Calculated properties

DFT-HSE06 run on Al2 Ga3 In1 P6 [C2, monoclinic], (100) face, 5.9 Å thin film finished: surface energy = 0.96 J m-2
DFT-r2SCAN run on Mn3 Pd12 Sb1 [P4/mmm, tetragonal] finished: ⟨V_Bader⟩(Mn) = 10.9 Å³, ⟨V_Bader⟩(Pd) = 16.1 Å³, ⟨V_Bader⟩(Sb) = 16.6 Å³
DFT-r2SCAN run on Zr6NiSi2 [P-62m] finished: theoretical Eg = 0.00 eV
r²SCAN+rVV10 run on Ga1 Te5 Y6 [C2/m, monoclinic] finished: Y 4d projected DOS at the Fermi level (states/eV per Y atom) = 0.72, Ga 4s projected DOS at the Fermi level (states/eV per Ga atom) = 0.005, Ga 4p projected DOS at the Fermi level (states/eV per Ga atom) = 0.12, Te 5s projected DOS at the Fermi level (states/eV per Te atom) = 0.004, Te 5p projected DOS at the Fermi level (states/eV per Te atom) = 0.070
r²SCAN+rVV10 run on Br2 Cl2 O1 Ta1 Tl1 [C2, monoclinic] finished: m*e (∥ layers) = 0.61 m0, electron DOS effective mass = 2.8 m0, conduction-band effective DOS at 300 K = 1.2e+20 per cm³, gap to the next-higher conduction band = 2.22 eV, mh = 1.0 m0, in-plane hole effective mass = 0.75 m0
DFT-r2SCAN run on Al5 Co2 [P6_3/mmc, hexagonal] finished: √⟨u_c²⟩ of Co at 298 K = 0.060 Å, root mean square atomic displacement (Co, ⊥ c, 298 K) = 0.064 Å, √⟨u_c²⟩ of Al at 298 K = 0.078 Å, root mean square atomic displacement (Al, ⊥ c, 298 K) = 0.073 Å
r²SCAN+rVV10 run on C2H2BrN3 [Pbca, orthorhombic] finished: hull distance = 294 meV atom⁻¹, atomisation energy per atom = 4.44 eV atom⁻¹, density = 2.42 g/cm3
DFT-r2SCAN run on As2 Ga1 In4 P3 [Imm2, orthorhombic], (100) face, 4.1 Å thin film finished: average nearest-neighbor distance ⟨dNN⟩ = 2.443 Å, extent of the slab's atomic coordinates along the surface normal = 2.929 Å, smallest interatomic separation = 2.285 Å
DFT-PBEsol run on N6 Zn1 [C2, monoclinic], -2.4% biaxial strain parallel to (001), zero out-of-plane strain finished: E(ε) − E(0) = 2.657 meV atom⁻¹, average of the two in-plane principal stresses (tension taken as positive) = -1.335 GPa
r²SCAN+rVV10 run on SrS2 (strontium disulfide) [C2/c, monoclinic] finished: average volume per atom = 25.2 Å³/atom
DFT-HSE06 run on alpha-alumina, magnesium at the aluminum position next to magnesium at the aluminum position finished: total spin moment for q = 0 = 2 Bohr magnetons, total spin moment for q = -1 = 1 Bohr magnetons, total spin moment for q = -2 = 0 Bohr magnetons
DFT-r2SCAN run on O6 Os1 Rb1 Te1 [P312, trigonal] finished: ab-plane hole mass = 3.2 m0